Calculated properties

Task: estimate the r2SCAN+rVV10 result for CaSnSe2 (R-3m, no. 166).
Answer: conventional cell volume (hexagonal axes) 321.5 Å³ and number of formula units Z 3

Task: estimate the DFT-r2SCAN result for TiNbAuAl (Pmmm).
Answer: unit cell volume 66.20 Å³ and number of formula units Z 1

Task: estimate the BEEF-vdW result for Ba3La (Pm-3m).
Answer: unit cell volume (4 atoms) 212.4 Å³

Task: estimate the r2SCAN+rVV10 result for CsSb4O6I (P6/mmm).
Answer: conventional cell volume 277.7 Å³ and number of formula units Z 1

Task: estimate the r2SCAN+rVV10 result for Tl3AsS3 (P213, no. 198).
Answer: conventional cell volume 752.1 Å³ and number of atoms in the cell 28

Task: estimate the MACE-MPA-0 (machine-learned potential) result for Co4Al3Sn (P4/mmm, no. 123).
Answer: cell volume V (8 atoms) 99.21 Å³

Task: estimate the MACE-MPA-0 (machine-learned potential) result for Cd4Zn2Se3STe2 (Cm, no. 8).
Answer: volume of the conventional unit cell 709.1 Å³ and number of formula units Z 2

Task: estimate the DFT-PBEsol result for KAuH3 (I4/mmm, no. 139).
Answer: unit cell volume (20 atoms) 269.5 Å³ and volume per atom 13.47 Å³

Q: What does DFT-PBEsol give for PdNiSi2 (Pmc21, no. 26)?
A: The cell volume V is 105.4 Å³ and the number of atoms in the cell is 8.

Q: What does PBE+D3(BJ) give for ZnSe (P4/nmm)?
A: The volume of the unit cell (Z = 2) is 86.11 Å³.

Task: estimate the DFT-PBEsol result for SrCaF4 (Fd-3m).
Answer: unit cell volume (96 atoms) 1406 Å³ and volume per atom 14.65 Å³

Q: What does r2SCAN+rVV10 give for 1T-lithium titanium disulfide?
A: The cell volume (4 atoms) is 63.56 Å³ and the volume per atom is 15.89 Å³.

Q: What does r2SCANh give for SrTa6O16 (Amm2, no. 38)?
A: The cell volume is 588.3 Å³, the number of formula units Z is 2 and the volume per atom is 12.79 Å³.

Task: estimate the SevenNet-l3i5+D3(BJ) (machine-learned potential) result for TaVO5 (I4mm, no. 107).
Answer: volume of the conventional unit cell (14 atoms) 244.6 Å³ and volume per atom 17.47 Å³

Task: estimate the PET-OMat-S (machine-learned potential) result for Rh2CoNi2Al5 (C2/m).
Answer: unit-cell volume (20 atoms) 253.0 Å³ and volume per atom 12.65 Å³

Q: What does DFT-r2SCAN give for Heusler Pd2ZrIn?
A: The unit-cell volume (16 atoms) is 285.3 Å³.

Q: What does PET-MAD-S 1.6 (machine-learned potential) give for aluminium orthovanadate (Cmcm, no. 63)?
A: The conventional cell volume (24 atoms) is 259.0 Å³.

Q: What does DFT-r2SCAN give for Zr3Zn3N (Fd-3m)?
A: The volume of the unit cell (Z = 16) is 1763 Å³.

Q: What does DFT-HSE06 give for BaMg2Au (Cmcm, no. 63)?
A: The conventional cell volume (16 atoms) is 459.5 Å³ and the volume per atom is 28.72 Å³.

Q: What does DFT-r2SCAN give for NiAs-type titanium monoantimonide (P63/mmc, no. 194)?
A: The unit cell volume (4 atoms) is 88.18 Å³.

Q: What does DFT-PBE give for rutile niobium(IV) oxide?
A: The cell volume is 71.39 Å³ and the number of formula units Z is 2.

Q: What does DFT-r2SCAN give for HfTi2O6 (R-3m, no. 166)?
A: The conventional cell volume (hexagonal axes) is 345.6 Å³ and the number of formula units Z is 3.

Task: estimate the optB86b-vdW result for Hf2Ti3CN4 (I4mm, no. 107).
Answer: volume of the unit cell 210.8 Å³ and number of atoms in the cell 20

Task: estimate the DFT-r2SCAN result for VNbC (I-4m2, no. 119).
Answer: volume of the conventional unit cell 154.9 Å³ and number of formula units Z 4